r2SCANh run on Li5NbO5 (C2/m) finished: calculated least direct gap = 4.59 eV, density = 3.27 g/cm³, energy above competing phases = 10 meV/atom